DFT results

hexagonal HfFeSn (space group P-62m, #189)
functional: r2SCAN
mean Bader charge (Hf): 1.38 e
mean Bader charge (Fe): -0.85 e
mean Bader charge (Sn): -0.53 e

monoclinic NiIr2F8 (space group C2/m, #12)
functional: r²SCAN+U
mean Bader charge (Ni): 1.56 e
mean Bader charge (Ir): 1.75 e
mean Bader charge (F): -0.63 e

monoclinic RuOsP4 (space group P2/m, #10)
functional: r2SCAN
mean Bader charge (Ru): 0.18 e
mean Bader charge (Os): 0.15 e
mean Bader charge (P): -0.08 e

Ba3ZnSb2O9 (space group P-3m1)
functional: r2SCAN
mean Bader charge (Ba): 1.59 e
mean Bader charge (Zn): 1.43 e
mean Bader charge (Sb): 3.00 e
mean Bader charge (O): -1.36 e

tetragonal MgNiPd2 (space group P4/mmm, #123)
functional: r2SCAN
mean Bader charge (Mg): 1.60 e
mean Bader charge (Ni): 0.12 e
mean Bader charge (Pd): -0.86 e

orthorhombic Ba2GaGeAs (space group Pmmn, #59)
functional: r²SCAN+rVV10
mean Bader charge (Ba): 1.29 e
mean Bader charge (Ga): 0.01 e
mean Bader charge (Ge): -1.10 e
mean Bader charge (As): -1.49 e

monoclinic Zr3BS2 (space group C2/m, #12)
functional: r2SCAN
mean Bader charge (Zr): 1.68 e
mean Bader charge (B): -2.15 e
mean Bader charge (S): -1.44 e

RhAl5 (space group I4/mcm)
functional: r2SCAN
mean Bader charge (Rh): -5.01 e
mean Bader charge (Al): 1.00 e

tetragonal Sc5Ge2Bi (space group I4/mcm, #140)
functional: r2SCAN
mean Bader charge (Sc): 1.32 e
mean Bader charge (Ge): -2.11 e
mean Bader charge (Bi): -2.08 e

orthorhombic SrSbS3 (space group Pnma, #62)
functional: r2SCAN
mean Bader charge (Sr): 1.55 e
mean Bader charge (Sb): 1.41 e
mean Bader charge (S): -0.99 e

monoclinic Co6NiPd (space group C2/m, #12)
functional: r2SCAN
mean Bader charge (Co): 0.14 e
mean Bader charge (Ni): -0.22 e
mean Bader charge (Pd): -0.60 e

TaVMo6 (space group P4/mmm)
functional: r2SCAN
mean Bader charge (Ta): 0.59 e
mean Bader charge (V): 0.73 e
mean Bader charge (Mo): -0.22 e

Cu3CoS4 (space group P-43m)
functional: r2SCAN
mean Bader charge (Cu): 0.61 e
mean Bader charge (Co): 0.81 e
mean Bader charge (S): -0.66 e

rhombohedral Li8AuIn2 (space group R-3m, #166)
functional: r2SCAN
mean Bader charge (Li): 0.85 e
mean Bader charge (Au): -2.44 e
mean Bader charge (In): -2.16 e

Ba2Sr2PdAu2 (space group C2/m)
functional: r2SCAN
mean Bader charge (Ba): 1.15 e
mean Bader charge (Sr): 1.19 e
mean Bader charge (Pd): -1.63 e
mean Bader charge (Au): -1.52 e

tetragonal Sr2MgCu3As4 (space group P-4m2, #115)
functional: r2SCAN
mean Bader charge (Sr): 1.42 e
mean Bader charge (Mg): 1.60 e
mean Bader charge (Cu): 0.02 e
mean Bader charge (As): -1.13 e

TlI-type AgCl (space group Cmcm)
functional: r2SCAN
mean Bader charge (Ag): 0.60 e
mean Bader charge (Cl): -0.60 e

Sr2Pd5In3 (space group Ibam)
functional: r2SCAN
mean Bader charge (Sr): 1.43 e
mean Bader charge (Pd): -0.76 e
mean Bader charge (In): 0.30 e

Tl2Cr3O12 (space group Pbcn)
functional: r2SCAN
mean Bader charge (Tl): 1.81 e
mean Bader charge (Cr): 2.20 e
mean Bader charge (O): -0.85 e

triclinic C4H14N16O2 (space group P-1, #2)
functional: r²SCAN+rVV10
mean Bader charge (C): 1.46 e
mean Bader charge (H): 0.48 e
mean Bader charge (O): -0.64 e
mean Bader charge (N): -0.71 e

orthorhombic Ca5YPt6 (space group Cmmm, #65)
functional: r2SCAN
mean Bader charge (Ca): 1.37 e
mean Bader charge (Y): 1.78 e
mean Bader charge (Pt): -1.44 e

tetragonal Cr2Pt9Zn (space group P4/mmm, #123)
functional: r2SCAN
mean Bader charge (Cr): 1.19 e
mean Bader charge (Pt): -0.35 e
mean Bader charge (Zn): 0.79 e

β1-K2UF6
functional: r²SCAN+U
mean Bader charge (K): 0.90 e
mean Bader charge (U): 2.91 e
mean Bader charge (F): -0.78 e

orthorhombic CaCuScTeS2 (space group Cmcm, #63)
functional: r2SCAN
mean Bader charge (Ca): 1.52 e
mean Bader charge (Cu): 0.24 e
mean Bader charge (Sc): 1.81 e
mean Bader charge (Te): -1.02 e
mean Bader charge (S): -1.28 e

rhombohedral CsZn2(BO3)Cl2 (space group R32, #155)
functional: r2SCAN
mean Bader charge (Cs): 0.88 e
mean Bader charge (Zn): 1.33 e
mean Bader charge (B): 2.42 e
mean Bader charge (O): -1.49 e
mean Bader charge (Cl): -0.74 e

orthorhombic Tb2SiO4Se (space group Pbcm, #57)
functional: r2SCAN
mean Bader charge (Tb): 2.17 e
mean Bader charge (Si): 3.30 e
mean Bader charge (O): -1.59 e
mean Bader charge (Se): -1.27 e

tetragonal LaPdAgGe2 (space group I-4m2, #119)
functional: r2SCAN
mean Bader charge (La): 1.59 e
mean Bader charge (Pd): -0.59 e
mean Bader charge (Ag): -0.26 e
mean Bader charge (Ge): -0.36 e

orthorhombic HfNiRuZn (space group Pmmm, #47)
functional: r2SCAN
mean Bader charge (Hf): 1.56 e
mean Bader charge (Ni): -0.62 e
mean Bader charge (Ru): -0.99 e
mean Bader charge (Zn): 0.04 e

monoclinic Ba2Pt6ZnAs (space group C2/m, #12)
functional: r2SCAN
mean Bader charge (Ba): 1.38 e
mean Bader charge (Pt): -0.57 e
mean Bader charge (Zn): 0.45 e
mean Bader charge (As): 0.18 e

monoclinic Y4RuSn (space group C2/c, #15)
functional: r2SCAN
mean Bader charge (Y): 1.26 e
mean Bader charge (Ru): -2.64 e
mean Bader charge (Sn): -2.39 e

orthorhombic Ca2Mg3Au9 (space group C222, #21)
functional: r2SCAN
mean Bader charge (Ca): 1.48 e
mean Bader charge (Mg): 1.60 e
mean Bader charge (Au): -0.86 e

triclinic C18H24N2O10S2 (space group P-1, #2)
functional: r²SCAN+rVV10
mean Bader charge (C): 0.18 e
mean Bader charge (H): 0.24 e
mean Bader charge (O): -1.34 e
mean Bader charge (N): -1.16 e
mean Bader charge (S): 3.41 e